First-principles data

* TaS₅ in P2₁/m: HSE06 with spin–orbit coupling intrinsic thermopower along the most conductive direction at 300 K -8 μV K⁻¹, intrinsic thermopower along the most conductive direction at 600 K -14 μV K⁻¹, intrinsic thermopower along the most conductive direction at 900 K -18 μV K⁻¹
* Pnma ZrPtGe(100) on I41/amd YSi2(101), fit 3: r²SCAN+rVV10 W_sep 3.43 J m⁻², shortest interatomic distance across the interface 2.43 Å, Φ(ZrPtGe) − Φ(YSi₂) -1.09 eV
* MgSc₂S₄ in Fd3̄m: DFT-r2SCAN √⟨u²⟩ per Cartesian component for Mg at 298 K 0.099 Å, √⟨u²⟩ per Cartesian component for Sc at 298 K 0.094 Å, √⟨u²⟩ per Cartesian component for S at 298 K 0.092 Å
* SnPbGe₄S₂Te₄ in Cm, -1.5% (001) biaxial strain: DFT-HSE06 lowest q = 0 optical phonon frequency ν_opt (minus sign if imaginary) 43.25 cm-1
* GeVO₄ in I4₁md: r²SCAN+U m_h* (ab plane) 6.3 mₑ, m_h* along c 6.5 mₑ
* BaMnFeF₇ in P2₁/c: r²SCAN+U Ba-site V_zz -6.29 ×10²¹ V/m², Ba-site field-gradient asymmetry parameter 0.99, size of the Ba NMR quadrupolar coupling C_Q 35.9 MHz, frequency of the uppermost Ba NQR line 20.7 MHz, Mn-site V_zz -1.29 ×10²¹ V/m², Mn-site field-gradient asymmetry parameter 0.77
* Zr₆CuAl₂ in P6̄2m: DFT-r2SCAN lightness (L*) 80, a* value 0.00, b* value 4, C* (CIELAB color) 4
* LiLuTeS in P3m1: r²SCAN+rVV10 nearest-neighbour Li–S distance 2.37 Å, nearest-neighbour Lu–S distance 2.67 Å, nearest-neighbour Li–Te distance 2.74 Å
* Mn₂NiPtSb₂ in R3m: r²SCAN with spin–orbit coupling magnetocrystalline anisotropy constant 0.95 MJ/m³, magneto-crystalline anisotropy energy E_MCA 0.33 meV per magnetic atom, magnetocrystalline anisotropy field μ₀H_A 2.8 T, magnetic hardness parameter κ 1.27, theoretical (BH)_max 147 kJ/m³, spin part of the magnetisation 0.86 T
* AgSCN in C2/c, electron transport: r²SCAN with spin–orbit coupling S at carrier concentration 1e+18 cm⁻³ and T = 600 K -668 μV K⁻¹, S at carrier concentration 1e+19 cm⁻³ and T = 600 K -470 μV K⁻¹, S at carrier concentration 1e+20 cm⁻³ and T = 600 K -278 μV K⁻¹, S at carrier concentration 1e+21 cm⁻³ and T = 600 K -123 μV K⁻¹
* LaAg₂Br₅ in C2/c: r²SCAN+rVV10 number of electrons in occupied 4d states per Ag atom 9.9, normalized first moment of the occupied Ag 4d projected density of states about the VBM -2.24 eV, number of electrons in occupied 5d states per La atom 1.6, number of electrons in occupied 4f states per La atom 0.2, normalized first moment of the occupied La 4f projected density of states about the VBM -1.69 eV, number of electrons in occupied 4p states per Br atom 5.4
* NbV₆Ru₅ in Cmmm: r²SCAN with spin–orbit coupling magnetocrystalline anisotropy constant 0.033 MJ/m³, magneto-crystalline anisotropy energy E_MCA 0.0057 meV per magnetic atom, spin part of the magnetisation 0.14 T
* coesite (SiO₂), (001)-oriented surface: DFT-r2SCAN (remark: may be polar) surface energy γ 2.22 J m⁻² [observed: SiO2 (phase not stated): mean surface energy = 0.2577 J/m² (powder, filler surface in air, sum of dispersion and polar components, gravimetric wetting measurement)]
* Y₂Zn₃Sn₃ in Pmmm: DFT-r2SCAN PDOS(E_F) of yttrium 4d orbitals per eV per atom of Y 0.56, PDOS(E_F) of zinc 3d orbitals per eV per atom of Zn 0.007, PDOS(E_F) of tin 5s orbitals per eV per atom of Sn 0.067, PDOS(E_F) of tin 5p orbitals per eV per atom of Sn 0.29
* Ti₆CrRu₅ in Immm: DFT-r2SCAN average volume per atom 14.4 Å3/atom
* ZrAsO₄ in Cm: DFT-r2SCAN vibrational contribution to the free energy at 50 K 71 meV per atom, vibrational contribution to the free energy at 100 K 70 meV per atom, vibrational contribution to the free energy at 200 K 60 meV per atom, vibrational contribution to the free energy at 298 K 43 meV per atom, vibrational contribution to the free energy at 600 K -43 meV per atom, vibrational contribution to the free energy at 1000 K -212 meV per atom